{"compound": "LaCr(AsO4)2", "space_group": "P-3m1", "method": "r2SCAN+U", "volume [Å³/atom]": 13.9}
{"compound": "Ag2Pd2RhO6 (silver palladium rhodium oxide)", "space_group": "C2/m", "method": "HSE06", "sizes of the largest moments within atomic spheres (Pd) [μB]": 0.32}
{"compound": "Zr2Pt3Se10 (zirconium platinum selenide)", "space_group": "C2/m", "system": "atomically thin sheet, layer count 1", "method": "rVV10", "formation energy [eV/atom]": -0.60}
{"compound": "LaYO2Se", "space_group": "P2_1/m", "system": "T = 600 K", "method": "r²SCAN", "median speed (heat carriers along the best direction) [km/s]": 2.0, "median lifetime (heat carriers along the best direction) [ps]": 3.4}
{"compound": "CaSc2O4", "space_group": "Fd-3m", "system": "interstitial H, in the growth that favours it most", "method": "r2SCAN with HSE06 band edges", "formation energy with Fermi level at valence band top (charge +1) [eV]": -1.58, "formation energy with Fermi level at valence band top (charge -1) [eV]": 6.30}
{"compound": "Na3B3O4(OH)4", "space_group": "Cc", "method": "r²SCAN", "shear modulus [GPa]": 21.7, "Young's modulus [GPa]": 56.7, "Poisson ratio": 0.30, "density [g/cm³]": 2.29, "hydrostatic bulk modulus [GPa]": 45.7, "universal anisotropy index": 0.96}
{"compound": "Sc4As3S", "space_group": "Cmmm", "method": "r²SCAN", "states at the Fermi level [per eV per atom]": 0.23}
{"compound": "body-centered cubic Na (100)/tetragonal Sr3Ti2O7 (001) interface", "method": "r2SCAN+rVV10", "shortest distance across [Å]": 2.30, "interface dipole [eV]": 1.03}
{"compound": "hexagonal antiperovskite LiBa3N", "system": "(11-20) facet, terminated by Ba over LiBaN", "method": "r2SCAN+rVV10", "work function [eV]": 2.67}
{"compound": "Pb2Sn2Se3Te", "space_group": "Amm2", "method": "rVV10", "volume [Å³/atom]": 30.3}
{"compound": "Sr3Zn4Ga4", "space_group": "Immm", "method": "r²SCAN", "elastic constant (C11) [GPa]": 68.9, "elastic constant (C12) [GPa]": 23.2, "elastic constant (C13) [GPa]": 40.5, "elastic constant (C22) [GPa]": 109, "elastic constant (C23) [GPa]": 29.9, "elastic constant (C33) [GPa]": 93.1}
{"compound": "SrCu4As3 (strontium copper arsenide)", "space_group": "P4/mmm", "method": "r²SCAN", "electrons per atom (filled shells, Cu 3d)": 9.7, "band centre from the Fermi level (filled shells, Cu 3d) [eV]": -3.18, "electrons per atom (filled shells, As 4s)": 1.7, "band centre from the Fermi level (filled shells, As 4s) [eV]": -11.78, "electrons per atom (filled shells, As 4p)": 4.2, "band centre from the Fermi level (filled shells, As 4p) [eV]": -3.97}